Calculated properties

- InNa₃S₂ [Pmmm]: r²SCAN volume of the conventional unit cell (6 atoms) 166.6 Å³, volume per atom 27.77 Å³
- AlCl3 [R-3]: HSE06+D3 volume of the conventional unit cell (hexagonal axes, 24 atoms) 553.4 Å³
- C₅H₆OS₂ [P2₁/c]: r2SCAN+rVV10 volume of the conventional unit cell (Z = 4) 605.9 Å³
- NbP4 [P4/mmm]: MACE-MPA-0 (machine-learned potential) volume of the conventional unit cell 82.68 Å³, number of atoms in the cell 5
- Cd₃ZnSSe₃ [Pm]: Stillinger-Weber (force field) volume of the conventional unit cell (8 atoms) 205.2 Å³
- nickel(II) stannate (NiSnO₃) [R3̄]: rigid-ion Morse (force field) volume of the conventional unit cell (hexagonal axes, 30 atoms) 337.7 Å³
- CaBi [P6₃/mmc]: PET-OMat-S (machine-learned potential) volume of the conventional unit cell (4 atoms) 142.1 Å³
- Sn₂Mn₃S₃Se₂ [R3m]: PET-OMat-S (machine-learned potential) volume of the conventional unit cell (hexagonal axes, Z = 3) 831.6 Å³
- Ga₂PSb [Pmc2₁]: r²SCAN volume of the conventional unit cell 193.7 Å³, number of formula units Z 2
- wurtzite aluminium antimonide: GGA-PBEsol volume of the conventional unit cell (Z = 2) 117.3 Å³, volume per atom 29.33 Å³
- SnSi₄C [P3m1]: BEEF-vdW volume of the conventional unit cell (12 atoms) 224.5 Å³
- TiTaMoAl₉ [Fmm2]: MACE-MPA-0 (machine-learned potential) volume of the conventional unit cell 727.9 Å³, number of formula units Z 4
- CsAuP [Cmce]: r2SCAN+rVV10 volume of the conventional unit cell (24 atoms) 721.9 Å³
- Ca₂V₂N₃ [C2/m]: GGA-PBEsol volume of the conventional unit cell (Z = 2) 181.4 Å³
- RhRu [Pm-3m]: rVV10 (remark: doubtful) volume of the conventional unit cell (Z = 1) 29.61 Å³
- Cu₃InO₆ [Cmmm]: r2SCAN+U volume of the conventional unit cell 208.2 Å³, number of formula units Z 2